Calculated properties

orthorhombic hafnium germanate (Pmmm, orthorhombic) by PET-OMat-S (machine-learned potential) => lowest optical phonon at the zone centre (negative if imaginary) 59.06 cm⁻¹, mean lattice thermal conductivity at 300 K 8.190 W/(m K), mean lattice thermal conductivity at 300 K with a single isotope of each element 8.242 W/(m K)
rhombohedral Ga₅P₃Sb₂ (R3m, rhombohedral) by PET-OMAD-S (machine-learned potential) => lowest optical phonon at the zone centre (negative if imaginary) 37.23 cm⁻¹